Task: estimate the r²SCAN+rVV10 with dielectric-dependent hybrid r²SCAN band edges result for P-4m2 AlInP2(100) [zincblende (110)] on P-4m2 InGaAs2(100) [zincblende (110)], fit 2 (remark: not checked against measurements).
Answer: band offset VBM(film) − VBM(substrate) -0.91 eV and band offset CBM(film) − CBM(substrate) 0.88 eV

Task: estimate the r2SCAN meta-GGA result for Y2Pd4Al5 in Fmmm.
Answer: zz component of the Y electric-field-gradient tensor in its principal axis system 10.2 ×10²¹ V/m², asymmetry parameter of the electric field gradient at Y 0.05, zz component of the Pd electric-field-gradient tensor in its principal axis system -2.79 ×10²¹ V/m², asymmetry parameter of the electric field gradient at Pd 0.93, magnitude of e²qQ/h at the Pd site 44.5 MHz and highest-frequency Pd NQR line 11.9 MHz

Q: What does WC give for TiFe2Sn in Fm-3m (on the lattice of TiRu2Sn) (remark: doubtful)?
A: The magnetization M is 0.6 Bohr magnetons per atom.

Task: estimate the r²SCAN+U result for SrLaCoMnO6 in Cm.
Answer: mean Bader effective charge QB of Sr 1.62 e, mean Bader effective charge QB of La 2.17 e, mean Bader effective charge QB of Co 1.75 e, mean Bader effective charge QB of Mn 1.99 e and mean Bader effective charge QB of O -1.25 e

Task: estimate the r2SCAN meta-GGA result for Mn4GaC2As in P-6m2.
Answer: Mn–C nearest-neighbor distance 1.96 Å, Mn–As nearest-neighbor distance 2.49 Å and Mn–Ga nearest-neighbor distance 2.68 Å

Q: What does r2SCAN meta-GGA give for Ca2PdAu6 in P-3m1?
A: The ε1 at 633 nm is -5.5 and the imaginary part of the dielectric constant at a wavelength of 633 nm is 16.

Task: estimate the r2SCAN meta-GGA result for ScZrAs2 in I41/amd.
Answer: Sc 3d orbital occupancy per atom 1.9, EF-referenced center of mass of the occupied Sc 3d partial DOS -3.08 eV, Zr 4d orbital occupancy per atom 3.0, As 4s orbital occupancy per atom 1.5, EF-referenced center of mass of the occupied As 4s partial DOS -11.61 eV and As 4p orbital occupancy per atom 3.9

Task: estimate the r2SCAN meta-GGA result for scheelite-type NaIO4 in I41/a.
Answer: optical permittivity ε_opt 2.98, ionic dielectric constant 5.14, index of refraction (n) 1.73, birefringence δ 0.048, reflectivity below the band gap 0.071 and electronic polarizability volume 7.95 Å³ per formula unit
Measurements on it find a refractive index of 1.743 (H0_4, tetragonal, at 589 nm, along c).

Task: estimate the r2SCAN meta-GGA result for TiNbMo2 in Pm.
Answer: electron-phonon interaction constant lambda 0.675 and electronic MFP λe (T = 300 K) 4.293 nm

Q: What does r2SCAN meta-GGA give for Y2Ni2Pt5Ga in P4/mbm?
A: The mean Bader effective charge QB of Y is 1.81 e, the mean Bader effective charge QB of Ni is -0.03 e, the mean Bader effective charge QB of Pt is -0.83 e and the mean Bader effective charge QB of Ga is 0.58 e.

Task: estimate the r²SCAN+SOC result for Li2Si in R-3m (remark: The undoped crystal's own electrons and holes change the coefficient by 10 μV/K or more up to 10²¹ per cm³ at 300 K, up to 10²¹ at 600 K and up to 10²¹ at 900 K, and the second set's often at heavier doping and lower temperature too. Those values, of which some even have their sign reversed, hang on the overlap, and on giving electrons and holes the same relaxation time. r2SCAN can close a real gap. HSE06 gives these bands no gap).
Answer: Seebeck coefficient α at 300 K without doping -3 μV K⁻¹, Seebeck coefficient α at 600 K without doping -5 μV K⁻¹ and Seebeck coefficient α at 900 K without doping -8 μV K⁻¹

Q: What does r2SCAN meta-GGA give for YSc3O6 in P21/m?
A: The 1D u_rms(Y) at 0 K is 0.034 Å, the 1D u_rms(Sc) at 0 K is 0.040 Å and the 1D u_rms(O) at 0 K is 0.053 Å.

Task: estimate the r²SCAN+U result for FeNbMoO6 in P42nm.
Answer: me* in the ab plane 2.4 m0 and me* along c 15 m0

Q: What does r2SCAN meta-GGA give for PrCuCd in P-62m?
A: The bulk elastic modulus is 68 GPa.

Task: estimate the r²SCAN+SOC result for In3SbS6 in P21/m.
Answer: Seebeck coefficient α at 900 K without doping -612 μV K⁻¹

Q: What does rev-vdW-DF2 give for the (100) face of Cd3Zn3S4Se2 in C2 (12.1 Å film)?
A: The conduction band minimum below the vacuum level is 4.5 eV.